DFT results

Calculations on TaRuAl2 (I-4m2) with PBE yield a volume of the unit cell of 123.0 Å³ and a number of formula units Z of 2.
Calculations on MnP-type palladium monogermanide (Pnma) with rev-vdW-DF2 yield a volume of the conventional unit cell of 130.4 Å³, a number of formula units Z of 4 and a volume per atom of 16.30 Å³.
With SevenNet-0 (machine-learned potential), we obtain for VSn3 (I4/mmm) a volume of the unit cell of 189.0 Å³ and a number of formula units Z of 2.
With r²SCAN, we obtain for Ni4Cu5 (I4/mmm) a volume of the conventional unit cell of 197.6 Å³ and a number of atoms in the cell of 18.
Calculations on La4CuIn3 (Pmm2) with PBEsol yield a volume of the conventional unit cell (8 atoms) of 236.3 Å³.
With MACE-MPA-0 (machine-learned potential), we obtain for Cd2HgZnS4 (I-42m) a volume of the unit cell of 396.0 Å³ and a number of atoms in the cell of 16.
Calculations on Bi4AsPSe3S (Cm) with PET-OMAD-S (machine-learned potential) yield a unit-cell volume (Z = 2) of 516.2 Å³.
Calculations on TaNbGe (P3m1) with r²SCAN yield a unit cell volume of 54.67 Å³ and a number of atoms in the cell of 3.
Calculations on WTa4 (C2/m) with PBEsol yield a unit cell volume of 172.0 Å³ and a number of atoms in the cell of 10.
Calculations on Zr4GaO2S (P-6m2) with revTPSS yield a unit cell volume (8 atoms) of 120.9 Å³.
With PBE, we obtain for VReTcP (I-4) a unit-cell volume of 431.7 Å³ and a number of atoms in the cell of 32.
Calculations on LiZnSb (P4/nmm) with SevenNet-0 (machine-learned potential) yield a unit cell volume of 129.2 Å³ and a number of atoms in the cell of 6.